At the r²SCAN level, Nb2Se2S (P21/m, monoclinic) shows a shear modulus of 42 GPa and a Young's modulus of 107 GPa.

At the r²SCAN level, ZnPdCoZr2 (P21/m, monoclinic) shows a hydrostatic bulk modulus of 126 GPa.

At the r²SCAN+rVV10 level, C6H5BF2O2 (P21/c, monoclinic) shows a hole mass (along b) of 1.9 m_e and a hole mass (along a) of 4.8 m_e.

According to PBEsol, AlInS3 (P63/mmc, hexagonal) ((10-10)-plane biaxial strain: +2%) has an energy relative to the unstrained cell of 5.743 meV/atom and a mean in-plane stress, positive in tension of 2.269 GPa.

At the HSE06 level, the B2CS (110) surface (I-42d, tetragonal) (B-terminated, with CS beneath, from the bulk band edges) shows a surface electron affinity of 3.50 eV.

According to r²SCAN, the Vac_O-As_Si associate in α-quartz SiO2 (remark: at or just beyond a band edge in HSE06) has a transition level above valence band (-1/-2) of 6.75 eV.

According to r²SCAN, TaErO4 (C2/c, monoclinic) has a rms displacement along one axis at 298 K (Er) of 0.061 Å, a rms displacement along one axis at 298 K (Ta) of 0.056 Å and a rms displacement along one axis at 298 K (O) of 0.076 Å.

At the r²SCAN level, Pt4Mg7La3 (C2/m, monoclinic) shows a mean Bader charge (La) of 1.39 e, a mean Bader charge (Mg) of 1.26 e and a mean Bader charge (Pt) of -3.24 e.

According to r²SCAN+rVV10, a rhombohedral Bi3Se4(0001)/SiC(110) [F-43m] junction has a shortest distance across of 2.31 Å and an interface dipole of 0.0692 eV.

At the DD-RSH-CAM level, interstitial H in BaGe2P2 (P42mc) shows a transition level above valence band (+1/-1) of 0.97 eV and a transition level below conduction band (+1/-1) of 0.26 eV.

At the r²SCAN level, Al6TaHf (P4/mmm, tetragonal) shows a states at the Fermi level of 0.20 per eV per atom.

According to PET-OMat-S (machine-learned potential), YRuSi (P4/nmm) has a lowest optical phonon at the zone centre (negative if imaginary) of 119.0 cm⁻¹.

According to r²SCAN, AlB2-type NbB2 (P6/mmm, hexagonal) has a ratio of the second-greatest to the greatest of the three principal plasma energies of 0.96, a share of sunlight that a flat surface absorbs of 25 %, a transmittance of daylight through a film 10 nm thick of 23 %, a plasmonic quality −ε1/ε2 at 633 nm of 0.66, a reflectance at 633 nm of 69 % and a contrast of the reflectance between polarisations at 633 nm of 2 points.

At the r²SCAN level, Ni4Pt (I4/m) shows an interband ε2 (0.5 eV) of 76, an interband ε2 (0.75 eV) of 43, an interband ε2 (1 eV) of 36, an interband ε2 (1.25 eV) of 38, an interband ε2 (1.5 eV) of 34 and an interband ε2 (2 eV) of 23.

According to r²SCAN, Nb2AcCsO7 (P4/mmm, tetragonal) has a formation energy of -3.12 eV per atom.

At the PBEsol level, AlAg6 (C2/m, monoclinic) shows an elastic Debye temperature of 244.5 K.

At the r²SCAN with the coupling to phonons level, Pd4Sc5Si6 (Immm, orthorhombic) shows a Sommerfeld coefficient γ in r2SCAN, with any correction for spin-orbit coupling of 13.25 mJ/(mol K²).

According to r²SCAN, Au3Ca5 (I4/mcm, tetragonal) has a shear modulus of 15.6 GPa, a Young's modulus of 41.6 GPa, a Poisson ratio of 0.33, a density of 5.92 g/cm³, a hydrostatic bulk modulus of 41.2 GPa and a universal anisotropy index of 0.36.

According to HSE06, Sn2BaO3 (Cmcm, orthorhombic) has a computed band gap of 1.34 eV.

According to r²SCAN+SOC, Pt8Rh (I4/mmm, tetragonal) (ε_[001] = -0.75%, uniaxial) has a density of states within about 0.2 eV of the Fermi level of 1.647 states/eV per atom, an energy relative to the unstrained cell of 0.352 meV/atom and a uniaxial stress, positive in tension of -1.136 GPa.

At the r²SCAN level, AgTh2(PO4)3 (Cc) shows a nearest neighbours (P–O) of 1.52 Å, a nearest neighbours (Th–O) of 2.33 Å and a nearest neighbours (Ag–O) of 2.38 Å.

According to r²SCAN, the CoUAs2 (101) surface (P4/nmm, tetragonal) (As-terminated, with CoAs beneath) has an outer atoms move out from slab middle (As) of -0.01 Å.

At the HSE06 level, MnNaBrF2 (P21/m, monoclinic) shows a computed band gap of 4.89 eV.

At the r²SCAN level, Ag4Ca4Ba3 (Immm, orthorhombic) shows a mean Bader basin volume (Ba) of 33.9 Å³, a mean Bader basin volume (Ca) of 20.9 Å³ and a mean Bader basin volume (Ag) of 51.8 Å³.

At the r²SCAN level, Cd4BeS5 (I-4) (remark: signs depend on the cell's orientation) shows an ions' part of the Pockels coefficient (r41) of -0.77 pm/V, an ions' part of the Pockels coefficient (r63) of -0.64 pm/V, an ions' part of the Pockels coefficient (r51) of -0.55 pm/V and an ions' part of the Pockels coefficient (r13) of -0.53 pm/V.

At the r²SCAN level, Au3CuLa2Ge4 (P-4m2, tetragonal) shows a plasma frequency of 4.15 eV, a rms Fermi velocity of 6.18 ×10⁵ m/s, a resistivity times mean free path of 19.6 ×10⁻¹⁶ Ω m², a lowest plasma frequency of 3.26 eV, a highest plasma frequency of 4.52 eV and a resistivity times mean free path along best axis of 16.4 ×10⁻¹⁶ Ω m².

At the r²SCAN + spin-orbit coupling level, electrons in GeAsP (P21) (remark: The undoped crystal's own electrons and holes change the coefficient by 10 μV/K or more up to 10¹⁸ per cm³ at 900 K, and the second set's often at heavier doping and lower temperature too. Those values hang on the gap, and on giving electrons and holes the same relaxation time. r2SCAN usually makes a gap too narrow. HSE06 gives these bands a gap of 1.42 eV) shows a Seebeck coefficient at 600 K (doping 1e+18 per cm³) of -543 μV/K, a Seebeck coefficient at 600 K (doping 1e+19 per cm³) of -346 μV/K, a Seebeck coefficient at 600 K (doping 1e+20 per cm³) of -166 μV/K and a Seebeck coefficient at 600 K (doping 1e+21 per cm³) of -66 μV/K.

According to r²SCAN, In2Pd3Ti (P4/mmm, tetragonal) has an interband ε2 (0.5 eV) of 24, an interband ε2 (0.75 eV) of 20, an interband ε2 (1 eV) of 36, an interband ε2 (1.25 eV) of 51, an interband ε2 (1.5 eV) of 36 and an interband ε2 (2 eV) of 17.

At the r²SCAN level, Zn3Be2S3Te2 (R3m, rhombohedral) shows a hole mass (harmonic mean over directions) of 0.320 m_e.

According to r²SCAN, Mg4La3Si4 (Immm, orthorhombic) has a largest atomic moment of 0.13 μB, a magnetisation of 0.05 T, a size of the spin polarisation at Fermi level of 3 % and a lead of parallel spins over the best other order of 9 meV per magnetic atom.

According to r²SCAN, Zr3PSe3 (P21/m, monoclinic) has an elastic constant (C11) of 126 GPa, an elastic constant (C12) of 61.9 GPa, an elastic constant (C13) of 20.6 GPa, an elastic constant (C22) of 154 GPa, an elastic constant (C23) of 16.3 GPa and an elastic constant (C33) of 180 GPa.

According to r²SCAN, Sc2Se3 (Immm) has a gap slope with pressure of -65.5 meV/GPa, a computed gap slope with log volume of 3.23 eV, a computed least direct gap slope with log volume of -0.07 eV and a hydrostatic bulk modulus of 49.3 GPa.